1. LaPd₆Sn₄ (space group P6̄m2, no. 187): r²SCAN E_above_hull 15 meV atom⁻¹, cohesive energy per atom 4.44 eV/atom, density of states at the Fermi energy 0.52 per eV per atom, unenhanced Sommerfeld coefficient γ 13.4 mJ/(mol K²), volumetric mass density 9.68 g cm⁻³, formation enthalpy with spin-orbit coupling -0.660 eV/atom
2. TiCoB (space group Pnma): r²SCAN E_above_hull 77 meV atom⁻¹, cohesive energy per atom 5.82 eV/atom, density of states at the Fermi energy 0.54 per eV per atom, unenhanced Sommerfeld coefficient γ 3.81 mJ/(mol K²), volumetric mass density 6.37 g cm⁻³
3. Mg3RhPd2Ga3 (space group P-62m): r²SCAN E_above_hull 34 meV atom⁻¹, cohesive energy per atom 3.61 eV/atom, density of states at the Fermi energy 0.36 per eV per atom, unenhanced Sommerfeld coefficient γ 7.56 mJ/(mol K²), volumetric mass density 6.88 g cm⁻³
4. In₃Sn₃Se₈ (space group R3̄m, no. 166): r2SCAN+rVV10 E_above_hull 108 meV atom⁻¹, cohesive energy per atom 3.33 eV/atom, density of states at the Fermi energy 0.48 per eV per atom, unenhanced Sommerfeld coefficient γ 16.0 mJ/(mol K²), volumetric mass density 5.56 g cm⁻³, formation enthalpy with spin-orbit coupling -0.466 eV/atom